| compound | symmetry | theory | result |
|---|---|---|---|
| zircon-type VYbO$_4$ | - | r2SCAN | electron effective mass 1.19 m_0 |
| GdCBr | C2/m | r²SCAN+rVV10 | monolayer thickness between outermost atomic centers 6.72 Å; single-layer strain on separation from the parent crystal 0.0 %; interlayer spacing in the crystal 9.86 Å; closest atomic contact between neighboring layers 3.86 Å |